Q: What does PBEsol give for Cr5Fe3 (space group Cmmm) (remark: doubtful)?
A: The volume of the conventional unit cell is 174.8 Å³ and the number of formula units Z is 2.

Q: What does MACE-MPA-0 (machine-learned potential) give for Zn2SO (space group P-4m2)?
A: The volume of the conventional unit cell (4 atoms) is 63.39 Å³.

Q: What does r2SCAN give for SrWBS5 (space group C2/m)?
A: The volume of the conventional unit cell is 704.0 Å³ and the number of formula units Z is 4.

Task: estimate the r²SCAN+rVV10 result for Ac2PtSe (space group R-3m).
Answer: volume of the conventional unit cell (hexagonal axes, Z = 3) 377.2 Å³ and volume per atom 31.43 Å³

Task: estimate the SevenNet-0 (machine-learned potential) result for AuAgO (space group F-43m).
Answer: volume of the conventional unit cell (Z = 4) 191.6 Å³ and volume per atom 15.96 Å³

Task: estimate the r2SCAN result for MnHgO3 (space group Pm-3m).
Answer: volume of the conventional unit cell 53.17 Å³ and number of atoms in the cell 5

Task: estimate the r²SCAN+rVV10 result for Al2Mg3Se6 (space group R3).
Answer: volume of the conventional unit cell (hexagonal axes, Z = 3) 859.6 Å³ and volume per atom 26.05 Å³

Task: estimate the r2SCAN result for V2Nb4Si5 (space group Ibam).
Answer: volume of the conventional unit cell 642.4 Å³ and number of formula units Z 4

Q: What does r2SCAN give for FeCoGa2 (space group P4/mmm)?
A: The volume of the conventional unit cell (Z = 1) is 48.24 Å³.

Q: What does HSE06 give for CdZn5Se3S3 (space group Pmc21)?
A: The volume of the conventional unit cell is 536.2 Å³ and the number of atoms in the cell is 24.

Task: estimate the PET-OMat-S (machine-learned potential) result for Os3Ta (space group Pm-3m).
Answer: volume of the conventional unit cell (4 atoms) 60.94 Å³

Q: What does r²SCAN+U give for Cr2CuKO4 (space group P-3m1)?
A: The volume of the conventional unit cell (Z = 1) is 92.08 Å³ and the volume per atom is 11.51 Å³.

Q: What does PET-OMAD-S (machine-learned potential) give for ScCs2I5 (space group P4/mmm)?
A: The volume of the conventional unit cell is 378.5 Å³ and the number of formula units Z is 1.

Q: What does rev-vdW-DF2 give for BiGa2Br (space group R3m)?
A: The volume of the conventional unit cell (hexagonal axes, 12 atoms) is 401.3 Å³.

Task: estimate the PBEsol result for AlBN2 (space group Pmn21).
Answer: volume of the conventional unit cell (Z = 2) 64.07 Å³

Q: What does HSE06 give for potassium cuprate(III) (KCuO2) (space group Cmcm)?
A: The volume of the conventional unit cell is 281.2 Å³, the number of atoms in the cell is 16 and the volume per atom is 17.57 Å³.